First-principles data

r2SCAN predicts that orthorhombic potassium iridium oxide (K3IrO5) (space group #71) (remark: the crystal is unstable) has an O2 release energy of 0.58 eV per molecule.
HSE06 gives the nitrogen-aluminum pair (N_O–Al_Si) in tetragonal zirconium(IV) silicate (space group #141) a magnetic moment (q = +3) of 1 Bohr magnetons, a magnetic moment (q = -1) of 1 Bohr magnetons and a magnetic moment (q = -2) of 0 Bohr magnetons.
r2SCAN gives tetragonal Ca5Al2Bi intermetallic (space group #140) (remark: metallic, and in good metals electrons carry most of the heat) a B/G of 1.58, a longitudinal elastic wave velocity (vl) of 4.33 km/s, a sound velocity vT (shear mode) of 2.54 km/s, a Debye sound velocity vD of 2.82 km/s, a ΘD of 266 K and a minimum lattice thermal conductivity κ_min of 0.53 W/(m·K).
r2SCAN gives Y2MgZn (space group P4/mmm) a TC of 16 K, a T_ord (mean field) of 20 K, a TCW of 20 K and a magnon bandwidth of 138 meV.
r²SCAN+rVV10 predicts that Li4P2O8·4H2O (space group P21/c) has a K0 of 44 GPa.
r2SCAN predicts that monoclinic manganese cobalt rhodium arsenide (Mn2CoRhAs2) (space group #6) has a mean Mn Bader volume of 11.1 Å3, a mean Co Bader volume of 11.9 Å3, a mean Rh Bader volume of 16.7 Å3 and a mean As Bader volume of 17.1 Å3.
G₀W₀@HSE06 gives monoclinic Rh4Ir2In3SbS4 (space group #3) (start: HSE06) a lowest direct QP gap from one-shot GW starting from HSE06 of 0.66 eV and a G0W0 offset of the lowest direct gap above the band gap (HSE06 starting point) of 0.30 eV.
HSE06 predicts that tetragonal Ca4BiSe2Cl (space group #139) has a computed Eg of 1.93 eV.
HSE06+SOC predicts that hexagonal zirconium(II) oxide (space group #189) has an intrinsic Seebeck coefficient at 300 K with DOS scattering of -88 μV K⁻¹, an intrinsic Seebeck coefficient at 600 K with DOS scattering of -69 μV K⁻¹ and an intrinsic Seebeck coefficient at 900 K with DOS scattering of -62 μV K⁻¹.
r²SCAN+rVV10 gives monoclinic cesium copper telluride (CsCuTe3) (space group #15) a principal EFG component Vzz at the Cs site of 1.95 ×10²¹ V/m², a η of the EFG at Cs of 0.77, a magnitude of CQ(Cs) of 0.162 MHz, a frequency of the uppermost Cs NQR line of 0.033 MHz, a principal EFG component Vzz at the Cu site of -5.80 ×10²¹ V/m² and a η of the EFG at Cu of 0.42.
r2SCAN predicts that tetragonal scandium hafnium arsenide (Sc2HfAs3) (space group #139) has a centroid of the occupied As 4p PDOS (EF = 0) of -3.55 eV.
r²SCAN+rVV10 predicts that monoclinic C7H6N2S2 (space group #14) has a dNN(H–N) of 1.02 Å, a dNN(C–H) of 1.08 Å, a dNN(C–N) of 1.36 Å, a minimum C–C interatomic distance of 1.39 Å and a dNN(C–S) of 1.66 Å.
optB86b-vdW gives a lead atom occupying an aluminum lattice site (next to 6 Al, 4 Cu and 4 Rh) in tetragonal RhCu2Al3 intermetallic (space group #123) (1 in 12) (remark: doubtful: it includes the strain energy of another functional's geometry) a substitution energy E_sub of 2.74 eV.
r²SCAN with HSE06 band edges predicts that antisite osmium on the magnesium sublattice in hexagonal lithium magnesium osmium hydride (LiMg4Os2H13) (space group #194) (site 4e at 0 0 0.15, in equilibrium with the phases into which the crystal would decompose) (remark: further charges may be stable) has a formation energy E_f of the defect with charge +4 for a Fermi level at the top of the valence band of -1.33 eV, a formation energy E_f of the defect with charge +3 for a Fermi level at the top of the valence band of -0.27 eV, a formation energy E_f of the defect with charge +2 for a Fermi level at the top of the valence band of 1.30 eV, a formation energy E_f of the defect with charge +1 for a Fermi level at the top of the valence band of 3.03 eV, a formation energy E_f of the defect with charge 0 for a Fermi level at the top of the valence band of 5.06 eV and a formation energy E_f of the defect with charge -1 for a Fermi level at the top of the valence band of 7.98 eV.
r2SCAN gives Sc3NiPd2 (space group P4/mmm) an unscreened Drude plasma frequency ħω_p of 6.26 eV, a lowest plasmon excitation energy of 11.34 eV, a plasmonic figure of merit −ε′/ε″ at 633 nm of 0.47, a solar absorptance of an opaque sample of 39 %, a daylight transmittance of a 10 nm film of 52 % and an energy width ΔE of the hyperbolic window of 0.00 eV.
HSE06 predicts that interstitial bromine in N0.5714Si0.4286 glass (remark: this method missed its lab check in oxides; a learned potential made the glass; only 3 of 6 sites gave a value) has a spread (1σ) across sites of the vertical defect level above Ev for charge 0 to +1 of 0.05 eV.